Computed values

Task: estimate the DFT (r2SCAN) result for TlSbO3 (P-31c).
Answer: Tl s-orbital contribution to the top of the valence band 51 %